Computed values

KRe2P2 (space group No. 139)
functional: r2SCAN meta-GGA
magnetic moment per formula unit: 0.00 μB

TlCdCo2Br8 (space group No. 2)
functional: r2SCAN+U+rVV10
magnetic moment per formula unit: 0.00 μB

GaAl3N4 (space group No. 215)
functional: r2SCAN meta-GGA
magnetic moment per formula unit: 0.00 μB

Ba2Fe6O11 (space group P321)
functional: r2SCAN+U
magnetic moment per formula unit: 0.00 μB

Y2CSe (space group No. 166)
functional: r2SCAN+rVV10
magnetic moment per formula unit: 0.00 μB

Sc24Mg8B32F3 (space group No. 156)
functional: r2SCAN meta-GGA
remark: the magnetic order is undecided
magnetic moment per formula unit: 3.16 μB

Ca3Cd3Ga8 (space group No. 71)
functional: r2SCAN meta-GGA
magnetic moment per formula unit: 0.00 μB

La(CN2)F (space group No. 63)
functional: r2SCAN meta-GGA
magnetic moment per formula unit: 0.00 μB